DFT results

AlAs0.4375Sb0.5625/GaAs0.1875Sb0.8125 on AlP0.3125Sb0.6875(110); HSE06+SOC; CBO (GaAs0.1875Sb0.8125 − AlAs0.4375Sb0.5625) -0.202 eV; VBO (AlAs0.4375Sb0.5625 − GaAs0.1875Sb0.8125) -0.704 eV; computed energy gap of AlAs0.4375Sb0.5625 1.522 eV; computed energy gap of GaAs0.1875Sb0.8125 0.617 eV
InAlAs (In content 18.75%)/germanium heterostructure, pseudomorphic on GaAs(110); HSE06+SOC (remark: this method failed a lab check: barrier for electrons); CBO (Ge − In0.1875Al0.8125As) -0.090 eV
gallium antimonide/aluminum antimonide heterostructure, pseudomorphic on InAs(110); HSE06+SOC; CBO (AlSb − GaSb) 0.319 eV; VBO (GaSb − AlSb) 0.424 eV; computed energy gap of GaSb 0.619 eV; computed energy gap of AlSb 1.36 eV; vs experiment: the interface of GaSb with AlSb: conduction band offset = 0.49 eV (AlSb's edge is the higher), valence band offset = 0.4 eV (GaSb's edge is the higher, superlattice)
InAlSb (In content 18.75%)/In0.875Al0.0625Ga0.0625As heterostructure, pseudomorphic on InAs(001); HSE06+SOC; CBO (In0.875Al0.0625Ga0.0625As − In0.1875Al0.8125Sb) -1.272 eV; VBO (In0.1875Al0.8125Sb − In0.875Al0.0625Ga0.0625As) 0.374 eV; computed energy gap of In0.1875Al0.8125Sb 1.271 eV; computed energy gap of In0.875Al0.0625Ga0.0625As 0.372 eV
InAsP (P content 37.5%)/AlGaSb (Al content 6.25%) heterostructure, pseudomorphic on GaSb(001); HSE06+SOC; CBO (Al0.0625Ga0.9375Sb − InAs0.625P0.375) 0.734 eV; VBO (InAs0.625P0.375 − Al0.0625Ga0.9375Sb) -0.611 eV; computed energy gap of InAs0.625P0.375 0.517 eV; computed energy gap of Al0.0625Ga0.9375Sb 0.640 eV
ZnMgS (Zn content 75%)/CdMgS (Cd content 68.75%) heterostructure, pseudomorphic on ZnSe(001); HSE06+SOC; CBO (Cd0.6875Mg0.3125S − Zn0.75Mg0.25S) -0.714 eV; VBO (Zn0.75Mg0.25S − Cd0.6875Mg0.3125S) 0.112 eV; computed energy gap of Zn0.75Mg0.25S 3.283 eV; computed energy gap of Cd0.6875Mg0.3125S 2.681 eV
gallium arsenide/In0.5Al0.125Ga0.375P heterostructure, pseudomorphic on GaAs(001); HSE06+SOC; CBO (In0.5Al0.125Ga0.375P − GaAs) 0.242 eV; VBO (GaAs − In0.5Al0.125Ga0.375P) 0.532 eV; computed energy gap of GaAs 1.304 eV; computed energy gap of In0.5Al0.125Ga0.375P 2.077 eV
Zn0.75Mg0.25S0.125Se0.875/germanium heterostructure, pseudomorphic on Ge(110); HSE06+SOC (remark: this method failed a lab check: barrier for electrons); CBO (Ge − Zn0.75Mg0.25S0.125Se0.875) -0.047 eV
gallium phosphide/AlGaP (Al content 50%) heterostructure, pseudomorphic on GaP(110); HSE06+SOC; CBO (Al0.5Ga0.5P − GaP) -0.309 eV; VBO (GaP − Al0.5Ga0.5P) 0.291 eV; computed energy gap of GaP 2.218 eV; computed energy gap of Al0.5Ga0.5P 2.200 eV
AlGaN (Al content 18.75%)/gallium nitride heterostructure, pseudomorphic on GaN(10−10); HSE06+SOC; CBO (GaN − Al0.1875Ga0.8125N) -0.185 eV; computed energy gap of Al0.1875Ga0.8125N 3.503 eV; computed energy gap of GaN 3.222 eV
AlGaSb (Al content 62.5%)/In0.25Al0.75As0.375Sb0.625 heterostructure, pseudomorphic on GaSb(001); HSE06+SOC; CBO (In0.25Al0.75As0.375Sb0.625 − Al0.625Ga0.375Sb) -0.144 eV; VBO (Al0.625Ga0.375Sb − In0.25Al0.75As0.375Sb0.625) 0.241 eV; computed energy gap of Al0.625Ga0.375Sb 1.302 eV; computed energy gap of In0.25Al0.75As0.375Sb0.625 1.398 eV
β-Ga2O3/β-Al0.75In0.25GaO3 heterostructure, pseudomorphic on β-Ga2O3(−201); a dielectric-dependent hybrid+SOC; CBO (β-Al0.75In0.25GaO3 − β-Ga2O3) 0.544 eV; computed energy gap of β-Ga2O3 5.05 eV; computed energy gap of β-Al0.75In0.25GaO3 5.53 eV
In0.1875Al0.0625Ga0.75Sb/gallium antimonide heterostructure, pseudomorphic on GaSb(001); HSE06+SOC; CBO (GaSb − In0.1875Al0.0625Ga0.75Sb) 0.036 eV; VBO (In0.1875Al0.0625Ga0.75Sb − GaSb) 0.039 eV; computed energy gap of In0.1875Al0.0625Ga0.75Sb 0.514 eV; computed energy gap of GaSb 0.589 eV
aluminum arsenide/AlAsP (P content 81.25%) heterostructure, pseudomorphic on GaAs(001); HSE06+SOC; CBO (AlAs0.1875P0.8125 − AlAs) -0.390 eV; VBO (AlAs − AlAs0.1875P0.8125) 0.273 eV; computed energy gap of AlAs 1.971 eV; computed energy gap of AlAs0.1875P0.8125 1.854 eV
KTa0.25Nb0.75O3/LaGa0.5Sc0.5O3 on KTa0.25Nb0.75O3(001); a dielectric-dependent hybrid+SOC (remark: this method failed a lab check: barrier for electrons); CBO (LaGa0.5Sc0.5O3 − KTa0.25Nb0.75O3) 3.402 eV
AlAs0.0625P0.9375/In0.0625Ga0.9375As on In0.1875Al0.8125P(001); HSE06+SOC; CBO (In0.0625Ga0.9375As − AlAs0.0625P0.9375) 0.338 eV; VBO (AlAs0.0625P0.9375 − In0.0625Ga0.9375As) -1.142 eV; computed energy gap of AlAs0.0625P0.9375 2.079 eV; computed energy gap of In0.0625Ga0.9375As 1.274 eV